- InIrO4 in P2/c: r2SCAN+rVV10 volume of the conventional unit cell 139.9 Å³, number of atoms in the cell 12
- cubic Al₂CaS₄ in Fd-3m: r2SCAN+rVV10 unit-cell volume 1166 Å³, number of atoms in the cell 56, volume per atom 20.82 Å³
- MnO in R-3m: hybrid DFT (HSE06) volume of the unit cell (hexagonal axes, 36 atoms) 392.0 Å³
- triclinic RhNi₇As₇Se₈S in P1: DFT (r2SCAN) volume of the conventional unit cell 403.4 Å³, number of atoms in the cell 24, volume per atom 16.81 Å³
- trigonal Zr₄N₅Te in P-3m1: DFT-PBEsol conventional cell volume (Z = 1) 143.7 Å³
- orthorhombic AlInN₂ in Pmc2₁: PET-MAD-S 1.6 (machine-learned potential) unit cell volume (8 atoms) 101.9 Å³
- tetragonal Pb₂CsF₅ in I4/mmm: DFT (r2SCAN) unit-cell volume 309.8 Å³, number of formula units Z 2, volume per atom 19.36 Å³
- CdSb2O5 in Pbca: DFT (r2SCAN) unit cell volume (64 atoms) 872.3 Å³
- monoclinic Pt₂Rh₈Mn in C2/m: DFT (r2SCAN) unit cell volume 308.0 Å³, number of formula units Z 2
- hexagonal AlP in P-6m2: LAK unit cell volume (2 atoms) 33.13 Å³, volume per atom 16.56 Å³
- tetragonal Al₄PtPd₃Sr₂ in P-4m2: DFT (r2SCAN) cell volume (10 atoms) 199.9 Å³, volume per atom 19.99 Å³
- orthorhombic AuTe₂Br in Cmcm: r2SCAN+rVV10 unit cell volume 460.8 Å³, number of formula units Z 4
- Ba2GaSe3 in C2/c: DFT (r2SCAN) volume of the unit cell 1581 Å³, number of formula units Z 8
- monoclinic AuCu₂Sr₂ in C2/m: DFT (r2SCAN) volume of the conventional unit cell (Z = 4) 512.8 Å³, volume per atom 25.64 Å³
- Co3Ni2Pt in C2/m: DFT (r2SCAN) cell volume (Z = 4) 277.2 Å³, volume per atom 11.55 Å³
- PbHfF6 in Cmme: DFT (r2SCAN) volume of the unit cell (Z = 4) 447.4 Å³
- tetragonal AlKF₄ in P4/mmm: DFT (r2SCAN) cell volume V (Z = 1) 80.76 Å³
- Na2YBiTe3Se in Pm: DFT (r2SCAN) unit cell volume 247.7 Å³, number of atoms in the cell 8, volume per atom 30.96 Å³
- monoclinic Cs₃GeSb₃ in Cm: DFT (r2SCAN) unit cell volume (Z = 2) 600.3 Å³
- cubic IrIn₈O₈ in Fm-3m: DFT (r2SCAN) volume of the unit cell 1080 Å³, number of atoms in the cell 68
- monoclinic CrLaOSe₂ in C2/m: MACE-MPA-0 (machine-learned potential) unit cell volume 397.2 Å³, number of formula units Z 4, volume per atom 19.86 Å³
- LiCd2GaTe4 in I-42m: DFT-PBEsol unit cell volume 507.6 Å³, number of formula units Z 2
- CaB2I8 in P-3m1: PBE+D3(BJ) unit-cell volume 457.0 Å³, number of atoms in the cell 11
- Mg2SSe in R-3m: DFT (r2SCAN) unit cell volume (hexagonal axes, 12 atoms) 227.1 Å³
- tetragonal Na3PS4 in P-421c: optB88-vdW cell volume 338.9 Å³, number of atoms in the cell 16, volume per atom 21.18 Å³
- CdZn3SeTe3 in Amm2: hybrid DFT (HSE06) cell volume V 463.8 Å³, number of formula units Z 2
- brannerite-type V₂CuO₆ in C2/m: r2SCAN+U+rVV10 unit cell volume 190.6 Å³, number of atoms in the cell 18
- tetragonal GeS₂ in I-42d: DFT-PBEsol cell volume 281.6 Å³, number of atoms in the cell 12
- orthorhombic NiSi in Pnma: DFT-PBEsol volume of the unit cell 94.55 Å³, number of formula units Z 4
- tetragonal Mg₄SeTe₃ in P-4m2: PBE+D3 unit cell volume 255.8 Å³, number of formula units Z 1
- tetragonal CuCo₂NbTa₂ in I4/mmm: MACE-MPA-0 (machine-learned potential) conventional cell volume (Z = 4) 347.1 Å³, volume per atom 14.46 Å³
- TiCoB3 in Cmcm: DFT (r2SCAN) conventional cell volume 163.2 Å³, number of formula units Z 4, volume per atom 8.160 Å³